Sc$_3$Pd$_2$Al$_7$ (R$\bar{3}$m, rhombohedral) by r2SCAN meta-GGA → reflectance (λ = 450 nm) 51 %, reflectance (λ = 550 nm) 52 %, reflectance (λ = 633 nm) 52 %, reflectance (λ = 650 nm) 52 %
ScZrZnAl (P4mm) by r2SCAN meta-GGA → reflectance (λ = 450 nm) 56 %, reflectance (λ = 550 nm) 56 %, reflectance (λ = 633 nm) 57 %, reflectance (λ = 650 nm) 57 %
Sr$_2$Pt$_4$BiAs$_3$ (P$\bar{4}$m2, tetragonal) by r2SCAN meta-GGA → reflectance (λ = 450 nm) 35 %, reflectance (λ = 550 nm) 46 %, reflectance (λ = 633 nm) 50 %, reflectance (λ = 650 nm) 51 %
SrY$_4$Zn$_5$ (P4/mmm, tetragonal) by r2SCAN meta-GGA → reflectance (λ = 450 nm) 49 %, reflectance (λ = 550 nm) 51 %, reflectance (λ = 633 nm) 50 %, reflectance (λ = 650 nm) 50 %